First-principles data

Nb6SnSb (Amm2) by r²SCAN → ε″ (interband, 3 eV) 20, ε″ (interband, 5 eV) 13
La2Ni2Ga (Cmmm) by r²SCAN → ε″ (interband, 3 eV) 12, ε″ (interband, 5 eV) 7.0
Sc4AsSe4 (I4/m) by r²SCAN → ε″ (interband, 3 eV) 6.0, ε″ (interband, 5 eV) 8.2
CaRu2B6 (Immm) by r²SCAN → ε″ (interband, 3 eV) 9.7, ε″ (interband, 5 eV) 10
BaSrSn3 (Cmcm) by r²SCAN → ε″ (interband, 0.5 eV) 16, ε″ (interband, 0.75 eV) 20, ε″ (interband, 1 eV) 20, ε″ (interband, 1.25 eV) 17, ε″ (interband, 1.5 eV) 22, ε″ (interband, 2 eV) 11
Sc6Ni2Ge (Immm) by r²SCAN → ε″ (interband, 3 eV) 13, ε″ (interband, 5 eV) 7.8
Y2Au15In2 (R-3m) by r²SCAN → ε″ (interband, 0.5 eV) 133, ε″ (interband, 0.75 eV) 84, ε″ (interband, 1 eV) 51, ε″ (interband, 1.25 eV) 30, ε″ (interband, 1.5 eV) 20, ε″ (interband, 2 eV) 11
W7Mo (R-3m) by r²SCAN → ε″ (interband, 3 eV) 20, ε″ (interband, 5 eV) 22
Rh3Pt4 (Immm) by r²SCAN → ε″ (interband, 0.5 eV) 132, ε″ (interband, 0.75 eV) 73, ε″ (interband, 1 eV) 56, ε″ (interband, 1.25 eV) 44, ε″ (interband, 1.5 eV) 36, ε″ (interband, 2 eV) 25
Mg2Pt5CuB2 (P4/mbm) by r²SCAN → ε″ (interband, 0.5 eV) 76, ε″ (interband, 0.75 eV) 51, ε″ (interband, 1 eV) 43, ε″ (interband, 1.25 eV) 34, ε″ (interband, 1.5 eV) 23, ε″ (interband, 2 eV) 20
Ca4Ag3In (Pmm2) by r²SCAN → ε″ (interband, 3 eV) 3.4, ε″ (interband, 5 eV) 3.6
MnAuAl (P63/mmc) by r²SCAN → ε″ (interband, 3 eV) 18, ε″ (interband, 5 eV) 6.0
SmPtSn (P-62m) by r²SCAN → ε″ (interband, 0.5 eV) 10, ε″ (interband, 0.75 eV) 11, ε″ (interband, 1 eV) 16, ε″ (interband, 1.25 eV) 26, ε″ (interband, 1.5 eV) 27, ε″ (interband, 2 eV) 20
CoNi3Ge4 (Pm) by r²SCAN → ε″ (interband, 3 eV) 16, ε″ (interband, 5 eV) 14
Zr3Mn2Pd (P4/mmm) by r²SCAN → ε″ (interband, 0.5 eV) 49, ε″ (interband, 0.75 eV) 39, ε″ (interband, 1 eV) 32, ε″ (interband, 1.25 eV) 24, ε″ (interband, 1.5 eV) 21, ε″ (interband, 2 eV) 17
CaYIr (C2/m) by r²SCAN → ε″ (interband, 3 eV) 12, ε″ (interband, 5 eV) 5.7
La2MgPt3Si4 (P-4m2) by r²SCAN → ε″ (interband, 0.5 eV) 51, ε″ (interband, 0.75 eV) 26, ε″ (interband, 1 eV) 19, ε″ (interband, 1.25 eV) 16, ε″ (interband, 1.5 eV) 14, ε″ (interband, 2 eV) 14
Sc2Mg2CuAuZn2 (P-4m2) by r²SCAN → ε″ (interband, 0.5 eV) 50, ε″ (interband, 0.75 eV) 51, ε″ (interband, 1 eV) 35, ε″ (interband, 1.25 eV) 24, ε″ (interband, 1.5 eV) 13, ε″ (interband, 2 eV) 7.5
Ca3PtGa3Sn2 (P-62m) by r²SCAN → ε″ (interband, 3 eV) 12, ε″ (interband, 5 eV) 6.1
MgRh6SiAs3 (P-6m2) by r²SCAN → ε″ (interband, 3 eV) 17, ε″ (interband, 5 eV) 9.6
Pt2Ga (P63/mmc) by r²SCAN → ε″ (interband, 0.5 eV) 40, ε″ (interband, 0.75 eV) 33, ε″ (interband, 1 eV) 30, ε″ (interband, 1.25 eV) 30, ε″ (interband, 1.5 eV) 21, ε″ (interband, 2 eV) 24
Hf2VRu5B2 (P4/mbm) by r²SCAN → ε″ (interband, 0.5 eV) 10, ε″ (interband, 0.75 eV) 9.8, ε″ (interband, 1 eV) 16, ε″ (interband, 1.25 eV) 20, ε″ (interband, 1.5 eV) 33, ε″ (interband, 2 eV) 33
Nb10Ge7 (P-31m) by r²SCAN → ε″ (interband, 0.5 eV) 74, ε″ (interband, 0.75 eV) 57, ε″ (interband, 1 eV) 42, ε″ (interband, 1.25 eV) 39, ε″ (interband, 1.5 eV) 28, ε″ (interband, 2 eV) 21
La2Ni4SbP3 (P-4m2) by r²SCAN → ε″ (interband, 3 eV) 9.9, ε″ (interband, 5 eV) 8.0
Hf3Cu (P4/mmm) by r²SCAN → ε″ (interband, 3 eV) 12, ε″ (interband, 5 eV) 8.5
Y3Ni2PtIn3 (P-62m) by r²SCAN → ε″ (interband, 3 eV) 11, ε″ (interband, 5 eV) 7.0
Sr2MgRh3Zn4 (P-4m2) by r²SCAN → ε″ (interband, 0.5 eV) 96, ε″ (interband, 0.75 eV) 62, ε″ (interband, 1 eV) 33, ε″ (interband, 1.25 eV) 23, ε″ (interband, 1.5 eV) 22, ε″ (interband, 2 eV) 16
SrIrIn2Ga2 (Pmma) by r²SCAN → ε″ (interband, 0.5 eV) 30, ε″ (interband, 0.75 eV) 13, ε″ (interband, 1 eV) 17, ε″ (interband, 1.25 eV) 17, ε″ (interband, 1.5 eV) 20, ε″ (interband, 2 eV) 31
SnTaS4 (C2/m) by r2SCAN+rVV10 → ε″ (interband, 3 eV) 6.5, ε″ (interband, 5 eV) 5.9
VNi2Al5 (I4/mmm) by r²SCAN → ε″ (interband, 0.5 eV) 31, ε″ (interband, 0.75 eV) 26, ε″ (interband, 1 eV) 22, ε″ (interband, 1.25 eV) 23, ε″ (interband, 1.5 eV) 23, ε″ (interband, 2 eV) 26
Fe5Co (P-3m1) by r²SCAN → ε″ (interband, 0.5 eV) 31, ε″ (interband, 0.75 eV) 30, ε″ (interband, 1 eV) 22, ε″ (interband, 1.25 eV) 22, ε″ (interband, 1.5 eV) 22, ε″ (interband, 2 eV) 20
CaZn11Ge (C2/m) by r²SCAN → ε″ (interband, 3 eV) 14, ε″ (interband, 5 eV) 3.3